Computed values

At the GGA-PBEsol level, VFe2Pt3 in P4/mmm shows a conventional cell volume (Z = 1) of 81.01 Å³.